Computed values

With r²SCAN, we obtain for the (21-30) surface of BaBPO5 (P3121) (ending in O (out of BO2) over BaPO2 (out of Ba2BP2O2), O, half a plane of O, BaP, BO (out of BO2), O, 2 O (out of 3 O), O, BO2, BaBPO2 (out of Ba2BP2O2), O, half a plane of O and BaP and, on the other side, ending in O over half a plane of O, BaP (out of Ba2BP2O2), O (out of 3 O), O (out of BO2), O, half a plane of O, BaBP (out of Ba2BP2O2), BO2, O, 3 O, O, BO (out of BO2) and BaP) an averaged surface energy E_surf of 0.63 J/m², an occupied surface-state energy relative to the VBM of 0.55 eV, an empty surface state depth below EC of 0.76 eV and an azimuthally averaged mean surface stress (tensile > 0) of 1.1 N/m.
With r2SCAN+rVV10, we obtain for orthorhombic RuI₂Br (Amm2, #38) an unscreened plasma frequency of 0.30 eV, a root-mean-square Fermi velocity of 1.14 ×10⁵ m/s, a product of electrical resistivity ρ and carrier mean free path λ of 716 ×10⁻¹⁶ Ω m², a smallest principal plasma frequency of 0.29 eV, a maximum plasma energy ħω_p of 0.32 eV and a ρ0λ along the best axis of 655 ×10⁻¹⁶ Ω m².
Calculations on MgIn2(BO3)2 (P-1) (at 300 K) with r²SCAN yield a median vg (heat carriers, lowest-κ direction) of 1.5 km s⁻¹ and a median τ of heat-carrying phonons along the direction of lowest κ of 9.2 ps.
Calculations on electrons in Ag2MgSnSe4 (I-42m) with HSE06 + spin-orbit coupling yield a highest power factor normalised by the relaxation time at 300 K of 1.5 ×10¹⁰ W/(m K² s), a highest power factor normalised by the relaxation time at 600 K of 4.0 ×10¹⁰ W/(m K² s) and a highest power factor normalised by the relaxation time at 900 K of 8.0 ×10¹⁰ W/(m K² s).
With SevenNet-l3i5+D3(BJ) (machine-learned potential), we obtain for rhombohedral CB₄Cl₆O (R3m, #160) a formation energy from the elements of -0.75 eV/atom.
Calculations on orthorhombic PdPt₄ (Immm, #71) with r²SCAN yield a R at λ = 450 nm of 71 %, a R at λ = 550 nm of 77 %, a R at λ = 633 nm of 79 % and a R at λ = 650 nm of 79 %.
Calculations on rhombohedral SrNi₄O₈ (R-3m, #166) with r2SCAN+U yield a 11 component of the elastic stiffness tensor in Voigt notation of 260 GPa, a 12 component of the elastic stiffness tensor in Voigt notation of 73.6 GPa, a 13 component of the elastic stiffness tensor in Voigt notation of 40.4 GPa, a 33 component of the elastic stiffness tensor in Voigt notation of 141 GPa, a 44 component of the elastic stiffness tensor in Voigt notation of 25.3 GPa and a 14 component of the elastic stiffness tensor in Voigt notation of -6.2 GPa.
With revPBE, we obtain for α-TiAu a formation energy from the elements of -0.43 eV/atom.
With GGA-PBEsol, we obtain for rhombohedral B₂PAs (R3m, #160) (+2.4% biaxial strain in the (10-10) plane, other dimensions held) a hole effective mass (harmonic mean over directions) of 0.257 m0, an energy relative to the unstrained structure of 17.38 meV atom⁻¹ and an average in-plane stress (tensile positive) of 8.866 GPa.
With r²SCAN, we obtain for TiTaCrRh (P4mm) a bulk elastic modulus of 218 GPa.
With HSE, we obtain for a complex of a Zr substitutional on Sc and the Sc vacancy (Zr_Sc–V_Sc) in cubic scandium oxide (remark: the host may rearrange around Zr_Sc–v_Sc(+1)) a net spin moment at charge +1 of 1 μ_B.
With r²SCAN, we obtain for Mg3Ga2O6 (Pmma) (no spin) a volume of 9.9 Å³/atom.
Calculations on BaZrO₃(100) [Pm-3m] covered by Be(0001) [P6₃/mmc], fit 4 with r2SCAN+rVV10 yield a minimum interfacial distance of 1.54 Å and an interfacial dipole energy of 1.27 eV.
With GGA-PBEsol, we obtain for Be2PbZnTe4 (P3m1) (remark: doubtful: the gap is so narrow that the bands may be inverted) an effective mass of electrons of 0.49 m0.
With r²SCAN, we obtain for rhombohedral NiPt₂Au (R-3m, #166) a Ni spin moment magnitude (with SOC) of 1.13 μ_B, a Pt spin moment magnitude (with SOC) of 0.20 μ_B and a total spin magnetic moment with spin-orbit coupling of 1.46 μB per formula unit.
Calculations on TlGeSbO4 (P21/m) with r2SCAN+rVV10 yield a b-axis hole effective mass of 0.82 m0, a hole effective mass at 5 degrees from the crystallographic c direction of 1.9 m0 and a hole effective mass at 5 degrees from the direction perpendicular to the bc plane of 26 m0.
Calculations on trigonal MgGeSe₂ (P-3m1, #164) with r2SCAN + spin-orbit coupling (remark: The undoped crystal's own electrons and holes change the coefficient by 10 μV/K or more up to 10¹⁸ per cm³ at 900 K, and the second set's often at heavier doping and lower temperature too. Those values hang on the gap, and on giving electrons and holes the same relaxation time. r2SCAN usually makes a gap too narrow. HSE06 gives these bands a gap of 1.33 eV) yield a ni at 600 K of 7.8e+14 cm^-3 and a ni at 900 K of 7e+16 cm^-3.
With r²SCAN, we obtain for rhombohedral ZrTi₂Nb₂N₅ (R-3m, #166) a net magnetic moment μ of 0.00 Bohr magnetons per atom.
With r2SCAN+rVV10, we obtain for tetragonal MgBi₂ (P4/nmm, #129) an imaginary dielectric function ε2 (interband only) at 3 eV of 19 and an imaginary dielectric function ε2 (interband only) at 5 eV of 4.7.
With r2SCAN+rVV10 shifted to the HSE06 gap, we obtain for monoclinic Sr₂EuI₆ (C2/m, #12) a refractive index n for 589 nm light polarised at 38° to the c axis of 1.83, a refractive index for 589 nm light polarised at an angle of 45° to the a-axis of 1.85 and an index of refraction for b-polarized light (589 nm) of 1.86.
Calculations on Fe substituting for Mn in RaMn2O3 (C2/m) (1 in 12) with HSE (remark: doubtful) yield a computed widest band gap in the vicinity of the Fermi level of 2.097 eV.
With r2SCAN+D3, we obtain for weissbergite (TlSbS2) (P-1) a static k value of 48.3. As measured, TlSbS2 (P-1) has a static permittivity of 11.891 (300 K).
Calculations on cubic Ba₆SnO₈ (Fm-3m, #225) (-1.5% biaxial strain in the (001) plane) with SCAN0 yield a computed minimum direct band gap of 3.641 eV.
Calculations on triclinic CdZn₂(PO₄)₂ (P-1, #2) with r²SCAN yield an EFG Vzz (Cd) of 22.6 ×10²¹ V/m², a quadrupole asymmetry parameter for cadmium of 0.40, an EFG Vzz (Zn) of -1.90 ×10²¹ V/m², a quadrupole asymmetry parameter for zinc of 0.91, a Zn quadrupolar coupling magnitude of 5.60 MHz and a position of the highest-frequency peak in the zinc NQR spectrum of 1.50 MHz.
Calculations on a Cl substitutional on O (Cl_O) in sillenite bismuth silicon oxide (site 8c at 0.2 0.2 0.2, in the growth that favours it most) with r2SCAN with HSE06 band edges (remark: further charges may be stable) yield a defect formation energy at the valence band maximum (q = +1) of -0.68 eV.
With r²SCAN, we obtain for L10 TiIr an imaginary dielectric function ε2 (interband only) at 0.5 eV of 5.2, an imaginary dielectric function ε2 (interband only) at 0.75 eV of 6.3, an imaginary dielectric function ε2 (interband only) at 1 eV of 6.5, an imaginary dielectric function ε2 (interband only) at 1.25 eV of 13, an imaginary dielectric function ε2 (interband only) at 1.5 eV of 19 and an imaginary dielectric function ε2 (interband only) at 2 eV of 26.
With HSE, we obtain for the (0001) surface of Bi2NiGaO6 (R3) (ending in Bi over 3 O, from the bulk band edges) a valence band maximum below the vacuum level of 4.58 eV.
With r2SCAN+U, we obtain for orthorhombic PtTiF₄ (Cmcm, #63) a volumetric mass density of 6.71 g/cm³, a formation energy with respect to competing phases of 90 meV atom⁻¹ and an electronic density of states at the Fermi level N(EF) of 0.34 per eV per atom.
With r2SCAN+rVV10 with HSE06 band edges, we obtain for Ag(110) [Fm-3m] on a RhF₃(10-14) [R-3c] substrate (remark: this method failed a lab check: a barrier's change between two metals on one substrate) a Schottky barrier to the conduction band of 1.68 eV and a Schottky barrier to the valence band of 1.52 eV.
Calculations on monoclinic Cu₂NiPaO₆ (C2/c, #15) with r2SCAN+U yield a volume of 11.0 Å³/atom.
With HSE06 + spin-orbit coupling, we obtain for free holes in tetragonal Sr₄SnTe₅ (I4/mmm, #139) a Seebeck coefficient S at T = 300 K and doping concentration 1e+18 cm⁻³ of 396 μV K⁻¹, a Seebeck coefficient S at T = 300 K and doping concentration 1e+19 cm⁻³ of 199 μV K⁻¹, a Seebeck coefficient S at T = 300 K and doping concentration 1e+20 cm⁻³ of 41 μV K⁻¹ and a Seebeck coefficient S at T = 300 K and doping concentration 1e+21 cm⁻³ of 36 μV K⁻¹.
With r²SCAN, we obtain for orthorhombic silver tetrafluoroborate (AgBF₄) (Pnma, #62) an energy separation ΔE to the next valence band of 0.00 eV.